Simulation summary

With DFT-r2SCAN, we obtain for the (101) surface of Ni2RhS4 (space group Imma) (ending in half a plane of Ni over Ni and 3 S) a WF of 5.0 eV. With DFT-r2SCAN, we obtain for Fr₂HfH₆ (francium hafnium hydride) (space group #164) a C33 of 16.95 GPa, a C44 of 9.40 GPa, a Poisson's ratio νH in the Hill approximation of 0.236, a longitudinal acoustic velocity (polycrystalline average) of 2.108 km s⁻¹, a shear sound speed (polycrystalline) of 1.238 km s⁻¹ and a Debye temperature from elastic constants of 148.7 K. With DFT-r2SCAN, we obtain for LaPS (space group #62) (calculated at 600 K) a median mean free path of heat-carrying phonons of 17 nm, a median group speed of heat-conducting phonon modes of 2.6 km s⁻¹ and a median relaxation time τ of the heat carriers of 6.4 ps. Calculations on Mo₅P₄ (molybdenum phosphide) (space group #87) with DFT-r2SCAN yield a Re εr at 633 nm wavelength of 11 and an imaginary part of the dielectric constant at a wavelength of 633 nm of 24. Calculations on TmMgSn intermetallic (space group #139) with DFT-r2SCAN yield an intensity reflection coefficient at 450 nm of 44 %, an intensity reflection coefficient at 550 nm of 48 %, an intensity reflection coefficient at 633 nm of 44 % and an intensity reflection coefficient at 650 nm of 43 %. With DFT-r2SCAN, we obtain for Y2InGa3 (space group Fmmm) a L* value of 75, a redness (a*) of -1, a CIE b* of 3 and a C* of 3. With DFT-r2SCAN, we obtain for the Ti 2p core level of L12 TiAl3 (space group Pm-3m) (reference: titanium, in space group 194) a core-electron binding energy (CEBE) measured from the Fermi level of 453.92 eV, a XPS binding energy shift of 0.12 eV, an initial-state contribution to the core-level shift of 0.17 eV and a core-level shift due to final-state effects of -0.05 eV. With r2SCAN with spin–orbit coupling, we obtain for Rb₂Ag₂MgBr₆ (rubidium silver magnesium bromide) (space group #12) a SOC-induced valence-band spin splitting of 0.00 meV, a k-linear spin-splitting coefficient of the valence band of 0.00 eV Å, a spin-orbit-induced spin splitting in the conduction band of 0.00 meV and a k-linear conduction-band spin-splitting coefficient of 0.00 eV Å. With DFT-r2SCAN, we obtain for Cu₄S₃Br (space group #31) an incompressibility of 74 GPa. Calculations on Bi2In3O8 (space group C2/m) with DFT-HSE06 yield a calculated band gap in one spin channel of 3.28 eV. With HSE06 with spin–orbit coupling, we obtain for Cd₃BeTe₄ (cadmium beryllium telluride) (space group #121) a Sa (undoped, 900 K) of -628 uV/K and a thermopower S (undoped, c direction, 900 K) of -555 uV/K. With r2SCAN with spin–orbit coupling, we obtain for hole transport in Ba₃Sb₂O₆ (space group #2) (remark: The holes are so heavy that they may hop rather than move in bands, which the calculation assumes) a Seebeck coefficient S at T = 900 K and doping concentration 1e+18 cm⁻³ of 715 uV/K, a Seebeck coefficient S at T = 900 K and doping concentration 1e+19 cm⁻³ of 517 uV/K, a Seebeck coefficient S at T = 900 K and doping concentration 1e+20 cm⁻³ of 317 uV/K and a Seebeck coefficient S at T = 900 K and doping concentration 1e+21 cm⁻³ of 110 uV/K. Calculations on CaI₂/HfS₂ bilayer with r2SCAN+rVV10 with HSE06 band edges yield an electron barrier from HfS₂ into CaI₂ of 2.46 eV. Calculations on the (001) surface of DyRu2SiC (space group Cmcm) (ending in DySi over Ru) with DFT-r2SCAN yield a WF of 3.3 eV. Calculations on VGa intermetallic (space group #11) with DFT-r2SCAN (remark: The state that began with all its spins parallel has lost its moments, and lies 120 meV per spin above this order in r2SCAN, which is far less than parallel spins do in the model. So its spins don't follow the model, and none of these values can be relied on) yield a Neel temperature of 1950 K, a mean-field transition temperature TMF of 2600 K, a Weiss temperature θW of -1880 K, an energy span of the magnon dispersion of 781 meV, a maximum magnon velocity of 230 km s⁻¹ and a slowest magnon speed of 170 km s⁻¹. With DFT-HSE06, we obtain for Cd₆TiO₈ (cadmium titanium oxide) (space group #225) (P = 6 GPa) a unit-cell edge length a of 9.205 angstrom, a D_calc of 7.241 g cm⁻³, a mean nearest-neighbor separation of 2.151 angstrom, a minimum distance from Cd to its nearest neighbors of 2.301 angstrom, a first-shell Cd bond distance (max.) of 2.324 angstrom and a ΔV/V of -3.962 %. Calculations on SrNiTeO6 (space group P312) (at 300 K) with r2SCAN+U yield a size of cubic forces relative to harmonic forces in per cent for classical thermal motion of 13, a percentage share of four-phonon interactions in the scattering of heat-conducting phonons of 5 and a 100 × κC/(κP + κC) of 1. With DFT-r2SCAN, we obtain for Sn₂GeO₆ (space group #136) a net magnetic moment μ of 0.0 μB per atom. With r2SCAN+rVV10, we obtain for K₃Cd₂Cl₇ (potassium cadmium chloride) (space group #139) a distance to the convex hull of 49 meV/atom, a cohesive energy (E_coh) of 3.07 eV atom⁻¹ and a D_calc of 2.88 g cm⁻³. With DFT-r2SCAN, we obtain for a (100) slab of ErTiSi (erbium titanium silicide) (space group #129) (terminated by ErTiSi over ErTiSi) a mean tensile surface stress (τ11 + τ22)/2 of 1.4 N/m. Calculations on C₄H₁₄CaN₂O₇ (space group #2) with r2SCAN+rVV10 shifted to the HSE06 gap yield a photon energy hν at the 1 per micron onset of direct absorption of 6.58 eV, a calculated absorption edge offset above Eg of 0.35 eV, a photon energy hν at the 10 per micron onset of direct absorption of 7.30 eV, a direct contribution to the absorption coefficient at 589 nm of 0.00 per μm and an ideal solar cell efficiency for a 0.5 μm thick absorber with direct absorption only of 0.0 %. With r2SCAN+rVV10, we obtain for La₂Te₂S (space group #36) (calculated at 300 K) a lattice contribution to the thermal conductivity along a within one grain of size 100 nm of 1.7 W/mK, a lattice thermal conductivity κL of an individual 100 nm crystallite along the b axis of 0.92 W/mK and a lattice thermal conductivity along the c axis within a single 100 nm grain of 1.3 W/mK. Calculations on CaU₃P₄ (calcium uranium phosphide) (space group #65) with DFT-r2SCAN yield an unscreened Drude plasma frequency ħω_p of 2.25 eV, a smallest principal value of unscreened ħω_p of 2.12 eV, a first (lowest) plasmon energy of 16.71 eV, a solar absorptance of an opaque sample of 63 %, a daylight transmission at 10 nm thickness of 45 % and a hyperbolic bandwidth of 0.00 eV. With DFT-HSE06, we obtain for Ba₆NaCd₂In₃ intermetallic (space group #71) ((010) biaxial strain, ε = -1%) an average DOS within approximately ±0.4 eV of the Fermi level of 0.702 states/eV per atom, a strain energy per atom of 0.634 meV/atom and a mean in-plane stress σ∥ (positive = tensile) of -0.317 GPa.